First-principles data

HfZr3 (P6_3/mmc, hexagonal), (11-21) face; r²SCAN (remark: on (11−21), next to Hf and Zr); DFT-r2SCAN energy of side-by-side H2O dissociation products: -3.77 eV